Simulation summary

According to r2SCAN, YMgAgCd (space group F-43m) has a DOS at the Fermi level of 0.46 per eV per atom.
According to r2SCAN, Ti2Zn3 (space group No. 139) has a DOS at the Fermi level of 0.37 per eV per atom.
According to r2SCAN, Ba2NiAu6Ge (space group No. 166) has a DOS at the Fermi level of 0.38 per eV per atom.
At the r2SCAN level, TaPd5Au2 (space group No. 139) shows a DOS at the Fermi level of 0.37 per eV per atom.
According to r2SCAN, Pd3Pt6Ag (space group No. 164) has a DOS at the Fermi level of 1.46 per eV per atom.
At the r²SCAN+rVV10 level, BaAgS2 (space group No. 123) shows a DOS at the Fermi level of 0.26 per eV per atom.
At the r2SCAN level, Y6NiRu (space group No. 26) shows a DOS at the Fermi level of 1.12 per eV per atom.
At the r2SCAN level, Ti8VSb2 (space group Immm) shows a DOS at the Fermi level of 0.71 per eV per atom.